Computed values

HISS+SOC run on tetragonal hafnium copper germanide (HfCuGe2) (P4/nmm), (100) surface plane, 7.5 Å film finished: density of states N(E) averaged over approximately E_F ± 0.2 eV = 0.444 states/eV per atom
DFT-PBEsol run on orthorhombic intermetallic CoRh (Pnma) finished: density of states N(E) averaged over approximately E_F ± 0.2 eV = 1.520 states/eV per atom, spin polarisation in the vicinity of the Fermi level = 16.57 %, Hill shear modulus = 111.3 GPa, Young's modulus E in the Hill approximation = 288.9 GPa, max. atomic spin moment m_s = 1.648 μ_B, VRH Poisson's ratio = 0.297
rev-vdW-DF2 run on Ir2ZnAl (P4/mmm) finished: density of states N(E) averaged over approximately E_F ± 0.2 eV = 0.223 states/eV per atom
HSE12 run on tetragonal intermetallic TiAu4 (I4/m), +3% uniaxial strain along [110] finished: density of states N(E) averaged over approximately E_F ± 0.2 eV = 0.215 states/eV per atom, E_strain = 3.223 meV atom⁻¹, σ (uniaxial, tension positive) = 1.787 GPa
hybrid DFT (HSE06) run on tetragonal intermetallic AuCuZnAl (P4mm) finished: density of states N(E) averaged over approximately E_F ± 0.2 eV = 0.196 states/eV per atom, average Fermi velocity = 11.95 10⁵ m/s
vdW-DF3-opt1 run on trigonal intermetallic Ni2AgCu2In (P3m1) finished: density of states N(E) averaged over approximately E_F ± 0.2 eV = 0.475 states/eV per atom
DFT (LDA) run on SrCuSn (P63/mmc) finished: density of states N(E) averaged over approximately E_F ± 0.2 eV = 0.922 states/eV per atom
DFT (LDA) run on tetragonal intermetallic YScCu2 (110) (P4/mmm), 7.0 Å film finished: density of states N(E) averaged over approximately E_F ± 0.2 eV = 0.920 states/eV per atom
r2SCAN+SOC run on tetragonal intermetallic WIr4Al3 (P4/mmm), on the lattice of WCu4Al3 finished: density of states N(E) averaged over approximately E_F ± 0.2 eV = 0.281 states/eV per atom
DFT (r2SCAN) run on intermetallic CaPtAl2, thin film exposing the (11-20) face, about 9 Å thick (on the ordered crystal's own axes), with In for the outermost Al finished: density of states N(E) averaged over approximately E_F ± 0.2 eV = 0.486 states/eV per atom
DFT (r2SCAN) run on hexagonal intermetallic Hf3IrAu2Al3 (P-62m), at 12 GPa finished: density of states N(E) averaged over approximately E_F ± 0.2 eV = 0.407 states/eV per atom
WC run on rhombohedral lithium calcium silver arsenide (Li2CaAg2As2) (R-3m) finished: density of states N(E) averaged over approximately E_F ± 0.2 eV = 0.103 states/eV per atom